DFT results

r²SCAN predicts that Ag2ZnSiO4 in P21 has an electron density-of-states effective mass of 0.40 mₑ, a hole density-of-states effective mass of 9.75 mₑ, a minimum interband spacing to the next-higher band over near-edge electron states of 3.07 eV, a lightest principal electron mass of 0.30 mₑ, a largest principal value of the conduction-band effective mass tensor of 0.51 mₑ and a magnitude of the exchange splitting of the conduction band edge of 0.00 eV.
a calculation of effective masses (r2SCAN on HSE06's structure, without spin-orbit coupling) gives CdLi$_{2}$NO$_{3}$P in Pmn2$_{1}$ an electron density-of-states effective mass of 0.43 mₑ, a hole density-of-states effective mass of 15.79 mₑ, a direction-averaged hole mass of 7.39 mₑ, a minimum interband spacing to the next-higher band over near-edge electron states of 1.57 eV, a lightest principal electron mass of 0.40 mₑ and a largest principal value of the conduction-band effective mass tensor of 0.54 mₑ.